First-principles data

PBEsol+DMFT predicts that C₂SSiTi₄ (space group Amm2) has a Sommerfeld coefficient γ of 7.760 mJ/(mol K²).
DFT-r2SCAN predicts that AlCa₂Ga₆ (space group P3̄m1) has an energy above hull (E_hull) of 45 meV/atom, an E_coh per atom of 3.16 eV per atom, a N(EF) of 0.32 per eV per atom, a γ_band of 6.84 mJ/(mol K²) and a mass density of 4.97 g/cm^3.
PBEsol+DMFT gives BiCu₂O₆Y (space group R3) a Sommerfeld coefficient γ of 6.86 mJ/(mol K²).
DFT-r2SCAN predicts that CrNiP₂Sr (space group I4̄m2) has an energy above hull (E_hull) of 0.0 meV/atom, an E_coh per atom of 4.22 eV per atom, a N(EF) of 0.25 per eV per atom, a γ_band of 3.00 mJ/(mol K²) and a mass density of 4.87 g/cm^3.
r2SCAN+rVV10 predicts that an amorphous solid of 43.1% SiO2, 56.9% PbO by moles (remark: a learned potential made the glass) has a phonon entropy at 300 K of 2.98 k_B per atom and an E_ZPE of 72.4 meV/atom.
In the lab, F5Nb (C2/m) shows a heat capacity of 134.7 J/(mol K) (298 K). r2SCAN+rVV10 predicts that F₅Nb (space group Pmc2₁) has a Cv(50 K) of 36.6 J/(mol K), a Cv(100 K) of 69.0 J/(mol K), a Cv(200 K) of 102.6 J/(mol K), a Cv(298 K) of 120.0 J/(mol K), a Cv(600 K) of 139.8 J/(mol K) and a Cv(1000 K) of 145.8 J/(mol K).
PBEsol+DMFT predicts that Cr₂Tl (space group I4/mmm) has a Sommerfeld coefficient γ of 11.169 mJ/(mol K²).
DFT-r2SCAN predicts that Al₆NbTi (space group P4/mmm) has an energy above hull (E_hull) of 7 meV/atom, an E_coh per atom of 4.54 eV per atom, a N(EF) of 0.26 per eV per atom, a γ_band of 4.96 mJ/(mol K²) and a mass density of 4.00 g/cm^3.
r2SCAN, quasi-harmonic to first order, at constant pressure, with the electrons' part, if any predicts that AlCuHg₂S₄ (space group I4̄) has a Cp(300 K) from r2SCAN of 182.4 J/(mol K).
PBEsol+DMFT gives the (110) surface plane of Al₄NiRh₅ (space group P4/mmm) (4.2 Å slab) a Sommerfeld coefficient γ of 27.91 mJ/(mol K²).
PBEsol+DMFT gives Ta3FeCo7Sn (space group R3m) (at 12 GPa) a Sommerfeld coefficient γ of 53.38 mJ/(mol K²).
DFT-r2SCAN predicts that BiCuS (space group P1) has a vibrational entropy at 50 K of 28.8 J/(mol K), a vibrational entropy at 100 K of 58.8 J/(mol K), a vibrational entropy at 200 K of 100.8 J/(mol K), a vibrational entropy at 298 K of 128.4 J/(mol K), a vibrational entropy at 600 K of 179.1 J/(mol K) and a vibrational entropy at 1000 K of 217.2 J/(mol K).